At the r2SCAN meta-GGA level, hexagonal Dy-Ga-Sn compound Dy3Ga2Sn3 [P-62m, #189] shows a resistivity ρ at 300 K of 26.5 μΩ-cm.
At the r2SCAN meta-GGA level, VPt [P4/mmm] shows a resistivity ρ at 300 K of 13.2 μΩ-cm.
At the r2SCAN meta-GGA level, tetragonal Y-Ti-Ru compound Y3TiRu4 [P4/mmm, #123] shows a resistivity ρ at 300 K of 8.5 μΩ-cm.
According to DFT (PBEsol), L12 Al3Sc has a resistivity ρ at 300 K of 6.3 μΩ-cm.
According to DFT (PBEsol), hexagonal Mg2InB2 (magnesium indium boride) [P-6m2, #187] has a resistivity ρ at 300 K of 8.9 μΩ-cm.
According to DFT (PBEsol), BaCu2P4 [I4/mmm] has a resistivity ρ at 300 K of 68.6 μΩ-cm.
According to r2SCAN meta-GGA, trigonal CN2NbTa5 [P3m1, #156] has a resistivity ρ at 300 K of 32.7 μΩ-cm.
According to DFT (PBEsol), tetragonal CoPtSi4 (cobalt platinum silicide) [P4/mmm, #123] (at a pressure of 12 GPa) has a resistivity ρ at 300 K of 12.8 μΩ-cm.
According to r2SCAN meta-GGA, hexagonal La-In-Al compound La5InAl5 [P-6m2, #187] has a resistivity ρ at 300 K of 140.0 μΩ-cm.
According to DFT (PBEsol), BaNiGe [Pnma] has a resistivity ρ at 300 K of 118.4 μΩ-cm.
At the DFT (PBEsol) level, tetragonal Sr-Pd-Ga compound SrPdGa3 [I4mm, #107] (lattice fixed to that of SrPdAl3) shows a resistivity ρ at 300 K of 17.4 μΩ-cm.
According to r2SCAN meta-GGA, cubic Y-Zr compound Y3Zr [Pm-3m, #221] has a resistivity ρ at 300 K of 71.2 μΩ-cm.